compound & space group & method & daylight through a 10 nm film [%] & width of hyperbolic range [eV] & mean interband ε2 from 800 to 2500 nm \\
\hline
Sc$_4$GeC$_2$S & P$\bar{6}$m2 & r²SCAN & 34 & 0.58 & 5.0 \\
BiSc$_2$TeO$_8$ & Cmmm & r²SCAN & 88 & 1.50 & 0.01 \\